Computed values

formula, space group, method, unit cell volume [Å³], number of formula units Z
PrPtIn, "P6̄2m, hexagonal", r2SCAN, 211.0, 3